crystal & symmetry & system & theory & remark & result & experiment \\
\hline
BaPtO3 & #221 & - & HSE & - & mass per unit volume 9.62 g/cm^3 & - \\
PtZnSn & F-43m & wavelength: 633, thickness: 10 & r2SCAN, for the best-conducting or the mean polarisation & - & energy of the first plasmon for the polarisation of highest conductivity or averaged over polarisations 14.75 eV & - \\
rutile-type IrO$_{2}$ & - & under biaxial strain of -2.4% in the (001) plane & GGA-PBE & - & density of states within about 0.2 eV of the Fermi energy 0.454 states/eV per atom & - \\
rock salt BaSe & Fm-3m & - & GGA-PBE & - & electron effective mass 0.42 m_e & - \\
Pt$_{5}$TlP & P4/mmm & - & r²SCAN & - & computed E$_{gap}$ 0.00 eV & - \\
Li7Cr2O6F3 & C2/m & - & r2SCAN+U & - & mass per unit volume 3.42 g/cm^3; decomposition energy ΔE$_{d}$ (compound minus competing phases) 15 meV atom⁻¹ & - \\
TlFeSe$_{2}$ & C2/m & - & GGA-PBE & - & mass per unit volume 6.33 g/cm^3; decomposition energy ΔE$_{d}$ (compound minus competing phases) -18 meV atom⁻¹; cohesive energy per atom 3.41 eV/atom & - \\
BiSI & Pmmn & - & DD-RSH-CAM with spin-orbit coupling & - & computed excess of the smallest direct bandgap over the fundamental bandgap at the DD-RSH-CAM level 0.07 eV & - \\
Mn$_{2}$RuPt$_{3}$Zn$_{2}$ & P4/mmm & - & r²SCAN & - & mass per unit volume 13.49 g/cm^3; cohesive energy per atom 4.58 eV/atom; electronic DOS g(E$_{F}$) 0.532 per eV per atom & - \\
NbMo$_{3}$ & P4/mmm & - & PET-MAD-S 1.6 (machine-learned potential) & - & mean atomic volume 16.2 Å³/atom & - \\
TbCu4In & No. 216 & - & r²SCAN & - & mean atomic volume 15.4 Å³/atom & - \\
MgCd5Zn2 & Amm2 & - & r²SCAN & - & mass per unit volume 7.61 g/cm^3; decomposition energy ΔE$_{d}$ (compound minus competing phases) 96 meV atom⁻¹; cohesive energy per atom 1.22 eV/atom; electronic DOS g(E$_{F}$) 0.28 per eV per atom & - \\
Ni3Cu2Al5 & P4/mmm & -1.5% uniaxial strain along [110] & WC & doubtful: the k-mesh, or the interpolation on it, may be too coarse & density of states within about 0.2 eV of the Fermi energy 0.275 states/eV per atom & - \\
LaPdSb & P6$_{3}$mc & - & PBEsol, Reuss's bound at 300 K & - & B$_{R}$ (300 K, PBEsol) 75.7 GPa & - \\
Ta & Im-3m & under biaxial strain of +3% in the (001) plane & r²SCAN & - & computed E$_{gap}$ 0.00 eV & unstrained Ta (Im-3m): band gap = 0 eV (a metal, no gap) \\
La$_{2}$Rh$_{5}$Te$_{3}$ & P-4m2 & - & r²SCAN & - & mass per unit volume 9.26 g/cm^3; decomposition energy ΔE$_{d}$ (compound minus competing phases) 162 meV atom⁻¹; cohesive energy per atom 4.97 eV/atom; electronic DOS g(E$_{F}$) 0.52 per eV per atom & - \\